VZrF6 (R-3), bands: r2scan; r2SCAN; width W of the frontier d bands 0.42 eV; strongest hopping in the frontier d bands 0.052 eV; spread of the frontier d orbitals' levels 0.00 eV
rutile CrO2 (P4_2/mnm), bands: r2scan; r2SCAN; width W of the frontier d bands 5.98 eV; strongest hopping in the frontier d bands 0.514 eV; dimensions in which the strong hoppings join the ions 3; spread of the frontier d orbitals' levels 3.19 eV